Computed values

When Y2CrN (C2/m) is calculated with DFT-PBEsol, the unit cell volume is 149.8 Å³, the number of formula units Z is 2 and the volume per atom is 18.73 Å³. When Mo3ReS6Se2 (P3m1) is calculated with PBE+D3(BJ), the unit cell volume is 212.1 Å³, the number of atoms in the cell is 12 and the volume per atom is 17.68 Å³. We ran DFT (LDA) on Ta4Re3Ir (Pmmm) and found that its unit cell volume (Z = 1) is 126.0 Å³. We ran MACE-MPA-0 (machine-learned potential) on AlCNi3 (Pm-3m) and found that its unit cell volume (5 atoms) is 53.45 Å³. When GaB2N2P (Amm2) is calculated with rVV10, the unit cell volume (24 atoms) is 325.0 Å³. When TiW2 (P-3m1) is calculated with DFT-PBE, the unit cell volume is 48.12 Å³, the number of atoms in the cell is 3 and the volume per atom is 16.04 Å³. When spinel CdGa2O4 (Fd-3m) is calculated with GFN1-xTB (tight binding), the unit cell volume is 688.4 Å³, the number of formula units Z is 8 and the volume per atom is 12.29 Å³. When Ba2AlGe3 (Fmmm) is calculated with DFT-r2SCAN, the unit cell volume is 1352 Å³ and the number of formula units Z is 8. When Cu5Sn (R32) is calculated with MACE-MPA-0 (machine-learned potential), the unit cell volume (hexagonal axes) is 244.9 Å³ and the number of formula units Z is 3. We ran r2SCAN+rVV10 on B2 PdAl (Pm-3m) and found that its unit cell volume (2 atoms) is 28.20 Å³. When CuBe2GaS4 (I-4) is calculated with r2SCAN+rVV10, the unit cell volume is 259.5 Å³ and the number of formula units Z is 2. We ran DFT-PBEsol on LiTl3Ga3Bi (P4mm) and found that its unit cell volume is 187.9 Å³ and its number of atoms in the cell is 8. When Mg3Si (P6_3/m) is calculated with PET-OMat-S (machine-learned potential), the unit cell volume is 166.4 Å³ and the number of atoms in the cell is 8. When Cs4Pu3Si4O17 (P1) is calculated with r2SCAN+U, the unit cell volume (28 atoms) is 492.8 Å³. We ran DFT-HSE06 on Ag2ZnPbS2Te2 (Fmm2) and found that its unit cell volume is 911.8 Å³, its number of atoms in the cell is 32 and its volume per atom is 28.49 Å³. When FeTeSe (P2_13) is calculated with r2SCAN+rVV10, the unit cell volume (Z = 4) is 216.5 Å³. When SrCo2NiF8 (P2/m) is calculated with DFT-PBEsol (remark: not the ground state), the unit cell volume is 154.8 Å³ and the number of formula units Z is 1. When Ti2Pd3 (Cmcm) is calculated with DFT-PBEsol, the unit cell volume is 301.3 Å³ and the number of atoms in the cell is 20. We ran PET-OMat-S (machine-learned potential) on Sn5Ge11 (Pm) and found that its unit cell volume is 445.3 Å³ and its number of formula units Z is 1. We ran SevenNet-l3i5 (machine-learned potential) on Ag2ZnPbS4 (I-42m) and found that its unit cell volume is 387.4 Å³, its number of atoms in the cell is 16 and its volume per atom is 24.21 Å³. When TiZrO4 (Cmmm) is calculated with SevenNet-0 (machine-learned potential), the unit cell volume is 144.2 Å³ and the number of formula units Z is 2. We ran DFT-PBEsol on Li12Ga4SO11 (Amm2) and found that its unit cell volume (Z = 2) is 601.0 Å³. We ran MACE-MPA-0 (machine-learned potential) on silver aluminum sulfide (P3m1) and found that its unit cell volume (4 atoms) is 75.35 Å³. When HfTi3Si4 (Pmmm) is calculated with DFT-PBE, the unit cell volume is 123.7 Å³ and the number of formula units Z is 1.